Computed values

stannite Cu2CdGeSe4 (I-42m), In on Cd's site, in the growth that favours it most
functional: r²SCAN with HSE06 band edges
formation energy at the VBM for charge state +1: -0.18 eV
formation energy at the VBM for charge state 0: 0.66 eV

Ba3MgNb2O9 (barium magnesium niobium oxide) (P-3m1), F_O defect, Wyckoff position 6i (0.17, 0.83, 0.67), at the chemical potential limit that most favours the defect
functional: r²SCAN with HSE06 band edges
remark: further charges may be stable
formation energy at the VBM for charge state +1: -3.19 eV

Ca2GeSiN4 (I-4), Sb_Ge defect, chemical potentials set by the host's decomposition products
functional: r²SCAN with HSE06 band edges
remark: further charges may be stable
formation energy at the VBM for charge state +1: 0.62 eV
formation energy at the VBM for charge state 0: 3.89 eV
formation energy at the VBM for charge state -1: 6.77 eV

chalcopyrite zinc tin nitride (I-42d), Al_Sn defect, chemical potentials set by the host's decomposition products
functional: r²SCAN with HSE06 band edges
formation energy at the VBM for charge state 0: 1.99 eV
formation energy at the VBM for charge state -1: 2.04 eV

AgCuZnSiTe4 (I-4), Vac_Ag defect, growth conditions giving the lowest defect formation energy
functional: r²SCAN+rVV10 with HSE06 band edges
formation energy at the VBM for charge state 0: 0.31 eV
formation energy at the VBM for charge state -1: 0.35 eV

Ba2MgAs2 (Cmc21), Se_As defect, at (0, 0.44, 0.8) on Wyckoff site 4a, growth optimized to form this defect
functional: r²SCAN+rVV10 with HSE06 band edges
formation energy at the VBM for charge state +1: -0.47 eV
formation energy at the VBM for charge state 0: 0.97 eV

Ba3InSe4Br (I4/mcm), Vac_Br defect, growth conditions giving the lowest defect formation energy
functional: r²SCAN+rVV10 with HSE06 band edges
formation energy at the VBM for charge state +1: -0.91 eV
formation energy at the VBM for charge state 0: 1.72 eV
formation energy at the VBM for charge state -1: 2.99 eV

BaPt2S3 (P41212), La_Ba defect, growth conditions giving the lowest defect formation energy
functional: r²SCAN with HSE06 band edges
formation energy at the VBM for charge state +1: 0.05 eV
formation energy at the VBM for charge state 0: 2.07 eV